Calculated properties

[r2SCAN+rVV10] rhombohedral InGeTe₃ in R3̄: K = 22.6 GPa
[r²SCAN] monoclinic Ba₄RhSn in C2/c: K = 13.6 GPa
[r2SCAN+rVV10] cubic Zn₃BeTe₄ in P4̄3m: K = 54.2 GPa
[r2SCAN+rVV10] rhombohedral BaSrMgRh in R3m: K = 16.9 GPa
[r²SCAN] Sr8Cu8O17 in C2/m: K = 116 GPa
[r2SCAN+rVV10] triclinic Rb₂AgPS₄ in P1̄: K = 21.6 GPa
[r²SCAN] orthorhombic CuRuO₄ in Pnc2: K = 193 GPa
[r2SCAN+rVV10] tetragonal Na₂TlInSe₄ in I4̄: K = 16.0 GPa
[r2SCAN+rVV10] Ag2HgSiTe3Se in Cm: K = 38.1 GPa
[r2SCAN+U] monoclinic Ba₄NiTa₁₀O₃₀ in C2: K = 164 GPa
[r2SCAN+rVV10] Mg4TeSe2S in P-4m2: K = 49.2 GPa
[r²SCAN] orthorhombic Ba₂CaCu₄O₈ in Cmmm: K = 98.4 GPa
[r2SCAN+rVV10] trigonal Ti₃TeSe₆ in P3̄m1: K = 26.8 GPa
[r²SCAN] orthorhombic Ti₆Zn₅Ga in Cmmm: K = 124 GPa